First-principles data

We ran HSE06 hybrid DFT on the Hf-P pair (Hf(Si)–P(Si)) in beta-silicon nitride and found that its metastable (2-/3-) CTL above the VBM is 4.40 eV, its metastable (2-/3-) CTL below the CBM is 1.38 eV, its metastable (3-/4-) CTL above the VBM is 5.47 eV and its metastable (3-/4-) CTL below the CBM is 0.30 eV. We ran HSE06 hybrid DFT on the Sb-vacancy pair (Sb(Sn)–V(O)) in rutile tin dioxide and found that its metastable (3+/2+) CTL above the VBM is 1.66 eV, its metastable (3+/2+) CTL below the CBM is 1.18 eV, its metastable (2+/1+) CTL above the VBM is 1.55 eV and its metastable (2+/1+) CTL below the CBM is 1.29 eV.